Computed values

- boron carbide (Cm), O dopant on a C site, at (0.57, 0, 0.92) on Wyckoff site 2a, growth optimized to form this defect: r2SCAN with HSE06 band edges (remark: further charges may be stable) defect formation energy of the +1 charge state for EF at the valence band edge 2.54 eV, defect formation energy of the 0 charge state for EF at the valence band edge 2.70 eV, defect formation energy of the -1 charge state for EF at the valence band edge 6.65 eV, defect formation energy of the -2 charge state for EF at the valence band edge 10.54 eV
- CuMgVO₄ (Cmcm), Cu vacancy, in the growth limit that most favours this defect: r2SCAN with HSE06 band edges (remark: further charges may be stable) defect formation energy of the 0 charge state for EF at the valence band edge 0.65 eV, defect formation energy of the -1 charge state for EF at the valence band edge 1.19 eV
- TlCuThSe3 (Cmcm), Sm on Th's site, in the growth that favours it most: r2SCAN+rVV10 with HSE06 band edges defect formation energy of the 0 charge state for EF at the valence band edge 0.79 eV, defect formation energy of the -1 charge state for EF at the valence band edge 0.82 eV
- BaGaSnH (P3m1), Sn vacancy, equilibrated with the crystal's decomposition phases: r2SCAN with HSE06 band edges defect formation energy of the +4 charge state for EF at the valence band edge 2.90 eV, defect formation energy of the +3 charge state for EF at the valence band edge 2.56 eV, defect formation energy of the +2 charge state for EF at the valence band edge 2.06 eV, defect formation energy of the +1 charge state for EF at the valence band edge 2.03 eV, defect formation energy of the 0 charge state for EF at the valence band edge 2.09 eV, defect formation energy of the -1 charge state for EF at the valence band edge 2.45 eV